compound & space group & theory & remark & result \\
\hline
hexagonal FrLuTe$_2$ & P6$_3$/mmc & PET-MAD-S 1.6+D3(BJ) (machine-learned potential) & - & unit-cell volume (8 atoms) 303.5 Å³; volume per atom 37.93 Å³ \\
monoclinic SiTeH$_2$ & Cm & SCAN+rVV10 & doubtful: it relaxed to a cell whose proportions differ from the given one's by over 8% & unit-cell volume 191.1 Å³; number of formula units Z 2 \\
orthorhombic PbS$_2$ & Pnnm & rVV10 & - & unit-cell volume 172.3 Å³; number of atoms in the cell 6 \\
monoclinic Cu$_2$Nb$_4$O$_{11}$ & C2/m & GGA-PBEsol & - & unit-cell volume 465.2 Å³; number of formula units Z 2; volume per atom 13.68 Å³ \\